MoO3(100) covered by IrO2(100) | r2SCAN+rVV10 | shortest distance across the interface 1.84 Å | interface dipole barrier -0.822 eV
EuMoO4F [P21/c], neutral F vacancy (V_F), fluorine-rich environment | DFT-r2SCAN | defect formation energy (no ionic relaxation) 2.94 eV | net moment change 1 μB
Na3(CO3)2 [Pnnm] | DFT-HSE06 | calculated energy gap for one spin direction 7.36 eV
Ag2GeTeO6 [R3], valence-band holes | HSE06 + SOC | maximum PF/τ at 300 K 34 ×10¹⁰ W/(m K² s) | maximum PF/τ at 600 K 54 ×10¹⁰ W/(m K² s) | maximum PF/τ at 900 K 57 ×10¹⁰ W/(m K² s)